Calculated properties

We ran r2SCAN on Mg4NbRh5 (P4/mmm) and found that its V/N is 15.1 A^3/atom.
When AlGa3AsSb3 (Pmm2) is calculated with PBEsol, the V/N is 27.1 A^3/atom.
When TiTaCr (C2) is calculated with r2SCAN, the V/N is 15.4 A^3/atom.
When Cd1 Mg2 Te3 (Cc, #9) is calculated with HSE06, the V/N is 34.3 A^3/atom.
We ran LC-ωPBE on Li1 Nb1 Pt1 Zn1 (F-43m, #216) and found that its V/N is 14.0 A^3/atom.
We ran r2SCANh+SOC on ordered CsSn0.5Ge0.5FBr2 (Pm, #6) and found that its V/N is 31.0 A^3/atom.
When K2 Li2 Np1 S4 (C2/m, #12) is calculated with r2SCAN, the V/N is 23.3 A^3/atom.
When Sr2MnO2Cl2 (I4/mmm) (+0.8% uniaxial strain along [001]) is calculated with HSE06, the V/N is 18.9 A^3/atom.
We ran r2SCAN on B3 Ni1 Ti2 (R-3m, #166) and found that its V/N is 9.7 A^3/atom.
We ran r2SCAN on Fe1 Mo1 Ta2 (Fm-3m, #225) and found that its V/N is 15.4 A^3/atom.
We ran PET-OMat-S (machine-learned potential) on Hf3Zr3AuSb2 (P-62m) and found that its V/N is 22.0 A^3/atom.
When Mg1 N1 Sc1 V2 (P4/mmm, #123) is calculated with optB88-vdW, the V/N is 14.3 A^3/atom.